{"compound": "Y2CoCH2", "space_group": "Immm, no. 71", "method": "PET-OMat, quasi-harmonic to first order (on a structure that the potential relaxed and DFT didn't)", "average linear thermal expansion coefficient at 300 K (machine-learning potential) [10⁻⁶/K]": 10.3, "Grüneisen γ (300 K, ML potential)": 1.54, "linear thermal expansion coefficient along the a axis at 300 K from a machine-learning potential [10⁻⁶/K]": 6.6, "linear thermal expansion coefficient along the b axis at 300 K from a machine-learned potential [10⁻⁶/K]": 17.0, "thermal expansion coefficient along the c axis at 300 K from a machine-learned potential [10⁻⁶/K]": 7.2}